DFT results

Formula	Symmetry	Case	Theory	Remark	Calculated band gap [eV]	measured
LuCm(PO₄)₂	#119	-	HSE06 hybrid DFT	-	7.03	-
ZrSb₂	#140	-	r2SCAN meta-GGA	-	0.00	-
HfS₂I₂	#12	-	HSE06 hybrid DFT	-	2.40	-
As₂Se₅	#2	-	HSE06 hybrid DFT	-	2.20	-
Rb2AgHg2Cl8	C2/m	-	HSE06 hybrid DFT	-	1.67	-
Co₄TiZrSc₂	#123	-	PBEsol+DMFT	-	0.00	-
ThNBr	#129	(001)-plane biaxial strain: -1%	HSE06 hybrid DFT	doubtful: it relaxed to a cell whose proportions differ from the given one's by over 8%	3.79	-
InBiTe	#62	-	HSE06 with spin-orbit coupling	-	0.35	-
TlZnF3	P63/mmc	-	r2SCAN meta-GGA	-	4.80	-
C₄H₅N₃O₂	#1	-	HSE12	-	3.59	-
Ca3ScTe4	Cmmm	-	HSE06 hybrid DFT	-	0.00	-
In₂PdSiSe₆	#144	-	r2SCAN+rVV10	-	0.84	-
ZnWN2	P63/mmc	-	DFT-LDA	-	0.24	-
TiZnAs₂O₆	#6	-	HSE06 hybrid DFT	-	4.07	-
Er2H2I3Cl	P3m1	-	HSE06 hybrid DFT	4f levels left out	3.97	-
CaSn2Te3	I4/mmm	-	HSE06 hybrid DFT	-	0.74	-
B-Ta2O5	C2/c	-	HSE06 hybrid DFT	-	4.67	Ta2O5 (phase not stated): band gap = 4.0 eV (n-type)
BaAl2Se4	P4/nbm	-	HSE06 hybrid DFT	-	3.89	-
GaCa₂SbN₄	#31	-	HSE06 hybrid DFT	-	2.10	-
Ba3SrAu4Sn2	C2	-	rev-vdW-DF2	-	0.00	-
ordered Zr₂.₅Ti₀.₅Sn	#6	-	DFT (PBEsol)	-	0.00	-
TlSe-type In₀.₅Ga₀.₅Se	-	-	r2SCAN+rVV10	-	0.00	-
K2MnGeF6	R-3	(10-10) surface, 3.5 Å film	DFT (PBEsol)	-	2.05	-
CdGeTeO6	P312	-	DD-RSH-CAM	-	5.54	-